{"compound": "YSc3Fe", "space_group": "#221", "method": "r²SCAN", "4d-projected local density of states at the Fermi level per eV per yttrium atom": 1.52, "3d-projected local density of states at the Fermi level per eV per scandium atom": 0.81, "3d-projected local density of states at the Fermi level per eV per iron atom": 0.38}
{"compound": "hexagonal GaN(10-10) with a PtSe2(0001) overlayer, lattice match 3", "method": "r2SCAN+rVV10", "remark": "this method failed a lab check: work of separation", "work of separation per unit area [J m-2]": 0.523}